Calculated properties

DFT-PBE run on Al3PN2 (I-4m2) finished: ΔEf = -0.91 eV per atom
DFT-r2SCAN run on As4CuGaSi2 (I-4) finished: crystal density = 4.83 g/cc, energy of cohesion = 3.65 eV per atom